Calculated properties

Formula, Space group, System, Theory, Remark, Result
insizwaite (platinum dibismuthide), -, aluminum dissolved at low concentration, r²SCAN+rVV10, it replaces Bi, E_sol at the solubility limit 1.54 eV; solute misfit volume -9.8 Å³ per solute atom
Co2B, I4/mcm, dilute Ru solute, r2SCAN, it replaces Co, E_sol at the solubility limit 0.65 eV; solute misfit volume 4.4 Å³ per solute atom; magnetic moment m of the solute 0.5 μB
cubic Cu₃AsS₄, P-43m, lanthanum dissolved at low concentration, r2SCAN, it replaces As, E_sol at the solubility limit 1.30 eV; solute misfit volume 19.9 Å³ per solute atom
tetragonal Pd₈Te, I4/mmm, copper dissolved at low concentration, r2SCAN, it replaces Te, E_sol at the solubility limit -0.04 eV; solute misfit volume -8.7 Å³ per solute atom
monoclinic Ti₃Te₄, C2/m, copper dissolved at low concentration, r²SCAN+rVV10, it replaces Ti, E_sol at the solubility limit 0.51 eV; solute misfit volume -6.4 Å³ per solute atom
cubic Laves phase lanthanum dialuminide, -, copper dissolved at low concentration, r2SCAN, it replaces Al, E_sol at the solubility limit 0.16 eV; solute misfit volume -7.2 Å³ per solute atom
L12 ScAl3, Pm-3m, dilute Ga solute, r2SCAN, it replaces Al, E_sol at the solubility limit -0.01 eV; solute misfit volume -0.8 Å³ per solute atom
AlTiN2, P4/mmm, dilute B solute on N's site, r2SCAN, -, E_sol at the solubility limit 1.04 eV; solute misfit volume 3.9 Å³ per solute atom